r2SCAN+rVV10 gives PbTcO4F (space group #12) a hole mass (at 11° from [101]) of 1.2 m_e, a hole mass (along b) of 1.4 m_e and a hole mass (at 6° from [10−1]) of 1.6 m_e. r²SCAN predicts that the cobalt boride Co2B (space group #140) has a thermal expansion at 300 K (a) of 13.9 ppm/K, a thermal expansion at 300 K (b) of 13.9 ppm/K and a thermal expansion at 300 K (c) of 0.8 ppm/K.